Computed values

formula & symmetry & theory & remark & result \\
\hline
LiTi$_{3}$Co$_{8}$Si$_{4}$ & Pm$\bar{3}$m & DFT (PBEsol) & another spin order may be lower & total spin moment 4.92 μB per formula unit \\
BaW$_{24}$Al$_{6}$B$_{24}$ & P$\bar{4}$2m & DFT (r2SCAN) & - & magnetic moment 0.00 μB per formula unit \\
YPd & Cmcm & DFT (r2SCAN) & - & magnetic moment per formula unit 0.00 μB \\
Li$_{2}$Hg$_{3}$Cd$_{6}$GeTe$_{4}$Se$_{8}$ & P222 & r2SCAN+rVV10 & - & total magnetization per formula unit 0.00 μB \\
pyroxene CaCoGe$_{2}$O$_{6}$ & - & r2SCAN+U & - & total magnetic moment 0.00 μB per formula unit \\
CoI6 & I41/a & r2SCAN+U & - & total magnetic moment 0.00 μB per formula unit \\
TiNi2In5 & I4/mmm & DFT (r2SCAN) & - & magnetic moment 0.00 μB/formula unit \\
PdCoNi & I4mm & revTPSS & - & net moment per formula unit 2.92 μB \\
LiNbCoAl & P4$_{2}$/mmc & hybrid DFT (HSE06) & another spin order may be lower & total magnetic moment 0.81 μB per formula unit \\
FeCu4S5 & I-4 & DFT (PBEsol) & - & net moment 1.93 μB/formula unit \\
CoNpF$_{6}$ & R$\bar{3}$m & r2SCAN+U & - & net moment 6.0 μB/formula unit \\
LuZn$_{3}$AuO$_{5}$ & R3m & DFT (r2SCAN) & - & magnetic moment 0.00 μB per formula unit \\